* GdFe4B (P6/mmm, No. 191): DFT (r2SCAN) real permittivity ε′ at 633 nm -0.05, imaginary part of the dielectric function at 633 nm 25
* ZnInGa3 (I4mm, No. 107): DFT (r2SCAN) real permittivity ε′ at 633 nm -43, imaginary part of the dielectric function at 633 nm 41
* quaternary Heusler MnCoNiAl: DFT (r2SCAN) real permittivity ε′ at 633 nm 10, imaginary part of the dielectric function at 633 nm 21
* Zr2Pt9Au (P4/mmm, No. 123): DFT (r2SCAN) real permittivity ε′ at 633 nm 5.2, imaginary part of the dielectric function at 633 nm 39
* Y4SbAsS2 (P2/m, No. 10): DFT (r2SCAN) real permittivity ε′ at 633 nm 3.8, imaginary part of the dielectric function at 633 nm 4.3
* Sc2CSe (R-3m, No. 166): DFT (r2SCAN) real permittivity ε′ at 633 nm 13, imaginary part of the dielectric function at 633 nm 11
* Sc2MnNi9 (P4/mmm, No. 123): DFT (r2SCAN) real permittivity ε′ at 633 nm 3.3, imaginary part of the dielectric function at 633 nm 31
* Ce2OsN3 (Immm, No. 71): DFT (r2SCAN) real permittivity ε′ at 633 nm -7.3, imaginary part of the dielectric function at 633 nm 14
* Zr2NiRh (Amm2, No. 38): DFT (r2SCAN) real permittivity ε′ at 633 nm -0.37, imaginary part of the dielectric function at 633 nm 22
* Y2AgZn7 (P-4m2, No. 115): DFT (r2SCAN) real permittivity ε′ at 633 nm -11, imaginary part of the dielectric function at 633 nm 8.3
* Rh8Pt (I4/mmm, No. 139): DFT (r2SCAN) real permittivity ε′ at 633 nm -38, imaginary part of the dielectric function at 633 nm 33
* Ni5AuAl4 (P4/mmm, No. 123): DFT (r2SCAN) real permittivity ε′ at 633 nm -5.0, imaginary part of the dielectric function at 633 nm 11
* Ba6PSe2Cl3 (C2/m, No. 12): r2SCAN+rVV10 real permittivity ε′ at 633 nm 2.2, imaginary part of the dielectric function at 633 nm 0.31
* ErNi2Ge2 (I4/mmm, No. 139): DFT (r2SCAN) imaginary part of the dielectric function at 633 nm 9.9